Calculated properties

- magnesium sulfide (No. 160): r2SCAN net magnetic moment 0.00 μB/formula unit
- CdBiSb (No. 12): r²SCAN+rVV10 net magnetic moment per f.u. 0.00 μ_B
- cobalt aluminide (No. 10): PBE magnetic moment per formula unit 0.36 μB
- LiCo4B4 (No. 86): r2SCAN net magnetic moment 0.00 μB per formula unit
- Ba3Zn2S5 (No. 11): r2SCAN total spin moment 0.00 μB/formula unit
- Ba2SrLaRuZnO8 (No. 38): PBEsol (remark: another spin order may be lower) magnetic moment per formula unit 3.00 μB
- Ir7WN16 (No. 1): r2SCAN (remark: the magnetic order is undecided) total spin moment per formula unit 1.00 μB
- MoTc2C (No. 166): r2SCAN net magnetic moment 0.00 μB per formula unit
- Co2Ag2AlBi (No. 156): LDA (remark: doubtful; another spin order may be lower) total spin moment per formula unit 2.14 μB
- SnAs2 (No. 58): r2SCAN net moment 0.00 μB/formula unit
- monoclinic LiYO2 (P21/c): r²SCAN+rVV10 magnetic moment 0.00 μB per formula unit
- EuSn2P2 (R-3m): r²SCAN+rVV10 net moment per formula unit 7.02 μB